DFT results

formula & symmetry & method & remark & result \\
\hline
YGeSbTe$_4$ & Pnma & DFT-r2SCAN & - & cell volume V (28 atoms) 975.2 Å³; volume per atom 34.83 Å³ \\
NaCaAlAs$_2$ & Pmmm & DFT-PBE & - & cell volume V (5 atoms) 146.3 Å³ \\
Pd4CuAuSn4 & C2/m & DFT-PBEsol & - & cell volume V (Z = 2) 375.7 Å³ \\
palladium(II) selenide (PdSe) & P6$_3$/mmc & DFT-r2SCAN & - & cell volume V 73.57 Å³; number of atoms in the cell 4 \\
RbHS & P21/m & WC & - & cell volume V 152.3 Å³; number of formula units Z 2 \\
LaBiAl2O6 & R32 & DFT-PBEsol & - & cell volume V (hexagonal axes, Z = 3) 323.0 Å³; volume per atom 10.77 Å³ \\
NdFeP$_3$ & Pbcm & DFT-PBE & - & cell volume V 331.0 Å³; number of formula units Z 4 \\
TlAlO$_2$ & Fd$\bar{3}$m & DFT-HSE06 & - & cell volume V (Z = 8) 514.2 Å³ \\
CoIr3Pt8 & C2/m & DFT-r2SCAN & doubtful & cell volume V 354.0 Å³; number of atoms in the cell 24; volume per atom 14.75 Å³ \\
Hf$_3$WCo$_2$Ge$_3$ & Amm2 & DFT-HSE06 & - & cell volume V 281.3 Å³; number of atoms in the cell 18; volume per atom 15.63 Å³ \\
SnTi$_2$O$_6$ & C2 & DFT-PBEsol & - & cell volume V (Z = 2) 333.6 Å³ \\
Mg3BN3 & P4/mmm & rVV10 & - & cell volume V (Z = 1) 76.37 Å³ \\
TiRu$_6$Si$_5$ & Cmmm & DFT-HSE06 & - & cell volume V (Z = 2) 299.3 Å³; volume per atom 12.47 Å³ \\
K$_2$AgVSe$_4$ & Fddd & r2SCAN+rVV10 & - & cell volume V 1792 Å³; number of atoms in the cell 64 \\
Rb$_2$YScS$_4$ & P$\bar{3}$m1 & DFT-r2SCAN & - & cell volume V (8 atoms) 207.0 Å³ \\
Ga$_7$AsP$_3$Sb$_3$ & R3 & DFT-PBE & - & cell volume V (hexagonal axes) 1041 Å³; number of atoms in the cell 42 \\